Simulation summary

Task: estimate the r2SCAN meta-GGA result for a Nb3Al/amorphous HfO2 stack (remark: a learned potential made the glass).
Answer: work function of the parted electrode 3.841 eV and unrelaxed work of separation 2.652 J/m²